First-principles data

CaPt4Si12 (No. 204); r2SCAN meta-GGA; volume-normalised absorption cross-section of a small spherical particle in water over 400–700 nm 18 μm²/μm³; volume-normalised absorption cross-section of a small spherical particle in water over 700–1350 nm 4.9 μm²/μm³
Ca2Ag3Sn2 (No. 12); r2SCAN meta-GGA; volume-normalised absorption cross-section of a small spherical particle in water over 400–700 nm 19 μm²/μm³; volume-normalised absorption cross-section of a small spherical particle in water over 700–1350 nm 5.2 μm²/μm³
UNi2Ge2 (No. 139); r2SCAN meta-GGA; volume-normalised absorption cross-section of a small spherical particle in water over 400–700 nm 18 μm²/μm³; volume-normalised absorption cross-section of a small spherical particle in water over 700–1350 nm 6.2 μm²/μm³
ordered HfGe0.5Si0.5 (No. 11); r2SCAN meta-GGA; volume-normalised absorption cross-section of a small spherical particle in water over 400–700 nm 14 μm²/μm³; volume-normalised absorption cross-section of a small spherical particle in water over 700–1350 nm 4.9 μm²/μm³
BaLaPd2In4 (No. 38); r2SCAN meta-GGA; volume-normalised absorption cross-section of a small spherical particle in water over 400–700 nm 16 μm²/μm³; volume-normalised absorption cross-section of a small spherical particle in water over 700–1350 nm 6.0 μm²/μm³
Rh4GeSb3 (Pm); r2SCAN meta-GGA; volume-normalised absorption cross-section of a small spherical particle in water over 400–700 nm 12 μm²/μm³; volume-normalised absorption cross-section of a small spherical particle in water over 700–1350 nm 3.8 μm²/μm³
Hf3RhPd2Ga3 (P-6); r2SCAN meta-GGA; volume-normalised absorption cross-section of a small spherical particle in water over 400–700 nm 11 μm²/μm³; volume-normalised absorption cross-section of a small spherical particle in water over 700–1350 nm 3.8 μm²/μm³
Y3AgAu2Zn2In (No. 38); r2SCAN meta-GGA; volume-normalised absorption cross-section of a small spherical particle in water over 400–700 nm 18 μm²/μm³; volume-normalised absorption cross-section of a small spherical particle in water over 700–1350 nm 5.1 μm²/μm³
Sc2CH2 (No. 164); r2SCAN meta-GGA; volume-normalised absorption cross-section of a small spherical particle in water over 400–700 nm 16 μm²/μm³; volume-normalised absorption cross-section of a small spherical particle in water over 700–1350 nm 2.3 μm²/μm³
La2Sc2Ga2O (No. 139); r2SCAN meta-GGA; volume-normalised absorption cross-section of a small spherical particle in water over 400–700 nm 19 μm²/μm³; volume-normalised absorption cross-section of a small spherical particle in water over 700–1350 nm 6.0 μm²/μm³
Ca2HfRh4As3 (No. 115); r2SCAN meta-GGA; volume-normalised absorption cross-section of a small spherical particle in water over 400–700 nm 14 μm²/μm³; volume-normalised absorption cross-section of a small spherical particle in water over 700–1350 nm 7.1 μm²/μm³
Ti2ZnC (No. 166); r2SCAN meta-GGA; volume-normalised absorption cross-section of a small spherical particle in water over 400–700 nm 14 μm²/μm³; volume-normalised absorption cross-section of a small spherical particle in water over 700–1350 nm 5.5 μm²/μm³